DFT results

Task: estimate the GGA-PBEsol result for In5Ga2AlP8 [Pm].
Answer: volume of the unit cell 373.8 Å³ and number of formula units Z 1

Task: estimate the r²SCAN result for orthorhombic AlCo2Fe4Mg4Ge6 [#35].
Answer: unit cell volume (34 atoms) 547.1 Å³ and volume per atom 16.09 Å³

Task: estimate the MACE-MPA-0 (machine-learned potential) result for rock-salt strontium monoxide [#225].
Answer: volume of the unit cell (Z = 4) 140.4 Å³ and volume per atom 17.55 Å³

Task: estimate the r²SCAN result for tetragonal Cu3FeTa4 [#123].
Answer: cell volume (8 atoms) 117.0 Å³

Q: What does PET-OMat-S (machine-learned potential) give for Hg2Cd3S4Se [R3m]?
A: The volume of the conventional unit cell (hexagonal axes) is 816.6 Å³ and the number of atoms in the cell is 30.

Task: estimate the rMS-RPBEl result for cubic GaAgSc2 [#225].
Answer: unit cell volume (Z = 4) 316.7 Å³

Task: estimate the PET-OMat-S (machine-learned potential) result for hexagonal NiTiSb [#186].
Answer: volume of the conventional unit cell (6 atoms) 99.97 Å³ and volume per atom 16.66 Å³

Q: What does HSE give for hexagonal K3LuO6 [#189]?
A: The cell volume (Z = 1) is 193.7 Å³ and the volume per atom is 19.37 Å³.

Q: What does r²SCAN+rVV10 give for cubic HfAu3Te4 [#215]?
A: The volume of the conventional unit cell (Z = 1) is 232.7 Å³.

Task: estimate the r²SCAN result for orthorhombic CuHoPbSe3 [#62].
Answer: unit cell volume 580.1 Å³ and number of atoms in the cell 24

Task: estimate the PET-OMat-S (machine-learned potential) result for monoclinic Sc6Te3SeS2 [#12].
Answer: cell volume (24 atoms) 527.3 Å³

Q: What does GGA-PBEsol give for cubic niobium(IV) oxide [#225]?
A: The unit cell volume (Z = 4) is 120.9 Å³.